First-principles data

compound  space group  system  theory  remark  result  observed
strontium bismuth gallium oxide (SrBiGaO4)  Cmcm  holes  r²SCAN+SOC  -  (PF/τ)_max (300 K) 39 ×10¹⁰ W/(m K² s); (PF/τ)_max (600 K) 86 ×10¹⁰ W/(m K² s); (PF/τ)_max (900 K) 110 ×10¹⁰ W/(m K² s)  -
cesium sodium nickel bromide (Cs2NaNiBr6)  P-3m1  -  r²SCAN+U+rVV10  -  unscreened plasma frequency 1.09 eV; √⟨v_F²⟩ 2.53 ×10⁵ m/s; product of resistivity and mean free path 108 ×10⁻¹⁶ Ω m²; ωp,min 0.10 eV; largest principal plasma frequency 1.33 eV; electrical resistivity times electron mean free path (ρ·λ) for transport along the best axis 72.6 ×10⁻¹⁶ Ω m²  -
Zr2N2Te  P-3m1  -  r²SCAN+SOC  -  V/N 16.8 Å³/atom  -
HoMg (110)/BeSe (110) stack  -  -  r²SCAN+rVV10  this method failed a lab check: work of separation  work of separation 1.51 J/m2  -
calcium manganese copper germanide (Ca2MnCu3Ge4)  P-4m2  -  r2SCAN  -  unscreened plasma frequency 5.00 eV; √⟨v_F²⟩ 7.04 ×10⁵ m/s; product of resistivity and mean free path 15.5 ×10⁻¹⁶ Ω m²; ωp,min 3.53 eV; largest principal plasma frequency 5.59 eV; electrical resistivity times electron mean free path (ρ·λ) for transport along the best axis 12.5 ×10⁻¹⁶ Ω m²  -
NiAg2Cu3 intermetallic  P2/m  -  optB86b-vdW  -  heat of formation 0.12 eV per atom  -
rubidium indium uranium bromide (RbIn2UBr8)  P2/m  -  r²SCAN+rVV10  -  abs(m_spin) on U (SOC) 1.86 μ_B  -
Ti (0001)/La2SiO5 (100) stack  -  -  r²SCAN+rVV10  this method failed a lab check: work of separation  work of separation 1.81 J/m2  -
Sr3Cu2Sc2O5S2  I4/mmm  -  r2SCAN  -  magnetic moment 0.00 μB/atom  -
sodium lithium protactinium sulfide (Na2LiPaS4)  P2/m  -  HSE06  -  calculated min. direct gap 2.80 eV; calculated Eg (with SOC) 2.64 eV; calculated Eg^dir (with SOC) 2.66 eV  -
Fe76Nb10B14 glass (at.%)  -  -  r2SCAN  a learned potential made the glass; this method failed its lab check  vibrational contribution to the thermal conductivity at 300 K 0.88 W/(m·K)  -
FeCo7  P4/mmm  -  r2SCAN  -  μ_0M_s 2.07 T; spin polarization at EF -60 %  -
TiNiPtAl intermetallic  F-43m  under 8 GPa pressure  EAM (force field)  -  lowest optical phonon frequency at Γ (imaginary shown as negative) 145.5 cm⁻¹  -
t-ZrO2  -  under 15 GPa pressure  HSE06+BSE  -  refractive index n at 589 nm with electron-hole interaction 2.350  ZrO2 (tetragonal, P42/nmc): refractive index = 2.05 (film, visible region, approximate)
Sr2VF6  P21/c  -  r²SCAN+U  -  elastic stiffness constant C46 2.1 GPa  -
SiO2  Cc  -  r2SCAN  -  elastic stiffness constant C11 62.9 GPa; elastic stiffness constant C12 8.2 GPa; elastic stiffness constant C13 17.8 GPa; elastic stiffness constant C22 65.0 GPa; elastic stiffness constant C23 -15.4 GPa; elastic stiffness constant C33 65.8 GPa  -
scandium tin telluride (Sc5SnTe5)  C2/m  (100) face, d_slab = 12.2 Å  HSE06  doubtful: it includes the strain energy of another functional's geometry  specific surface energy 1.02 J/m2  -
Cs2MoOBr5  I4mm  keeping the Cs2MoOCl5 lattice  HSE06  -  lowest optical phonon frequency at Γ (imaginary shown as negative) 16.29 cm⁻¹  -
ordered Mg0.25Cd0.25Zn0.5Te  Amm2  -  r2SCAN  -  lowest optical phonon frequency at Γ (imaginary shown as negative) 11.76 cm⁻¹  -
Sc3SbTe2  R-3m  (10-11) surface  PBEsol  -  specific surface energy 0.92 J/m2  -
Hg2VO3(PO4)  Cm  -  r2SCAN  -  energy separation ΔE to the next valence band 0.56 eV  -
NiRh3Ir intermetallic  P-1  -  r2SCAN  -  V/N 13.3 Å³/atom  -
SnSi6C3Ge4  Cm  -0.75% [100] uniaxial strain  PBEsol  -  reflectance (589 nm) 52.01 %; 589 nm refractive index 4.304; extinction coefficient at 589 nm 2.782; 193 nm refractive index 1.369; extinction coefficient at 193 nm 2.456  -
LiRuAs2O6  R3  -  SevenNet-l3i5 (machine-learned potential)  not the ground state; doubtful  lowest optical phonon frequency at Γ (imaginary shown as negative) -72.37 cm⁻¹  -
TaAl5 intermetallic  P6322  (11-22) face  r²SCAN+rVV10  -  specific surface energy 1.67 J/m2  -
ordered Sr0.25Ca0.75O  Pm-3m  Fe on the Ca site, under the most favorable growth conditions for the defect  r²SCAN with HSE06 band edges  -  defect formation energy at the valence band maximum (q = 0) 1.51 eV; defect formation energy at the valence band maximum (q = -1) 5.59 eV  -
HoCrTeO6  P-31c  -  r²SCAN+U and HSE06  -  ν of the strongest IR band 474 cm⁻¹; infrared intensity IIR of the strongest IR-active phonon 2289 km/mol; total infrared intensity 6591 km/mol; frequency of the highest polar LO mode 749 cm⁻¹  -
ordered MgSe0.5S0.5  I-42d  holes  r²SCAN+SOC  -  (PF/τ)_max (300 K) 16 ×10¹⁰ W/(m K² s); (PF/τ)_max (600 K) 32 ×10¹⁰ W/(m K² s); (PF/τ)_max (900 K) 42 ×10¹⁰ W/(m K² s)  -
Pt3Cu intermetallic  R-3m  -  r2SCAN  -  CIE L* 88; CIE a* -1; CIE 1976 b* coordinate 4; C*ab 4  -
SrBiCuOSe2  P21/m  evaluated at temperature T = 300 K  r2SCAN  -  a-axis lattice thermal conductivity of a single 100 nm grain 0.73 W/(m·K); lattice thermal conductivity along the b axis within a single 100 nm grain 1.2 W/(m·K); κL along c in a single 100 nm grain 0.57 W/(m·K)  -
C6H12N4O8Ge  P-1  -  HSE06+D3(BJ)  doubtful: the cell isn't fully relaxed  bulk elastic modulus 9 GPa  -
Rb2Li2HfSe4  C2/m  -  r²SCAN+rVV10  -  electric field gradient (EFG) Vzz at rubidium nuclei -3.32 ×10²¹ V/m²; η of the EFG at Rb 0.23; abs(CQ) for Rb 10.7 MHz; Rb NQR frequency ν_NQR (highest line) 5.41 MHz; electric field gradient (EFG) Vzz at lithium nuclei -0.033 ×10²¹ V/m²; η of the EFG at Li 0.60  -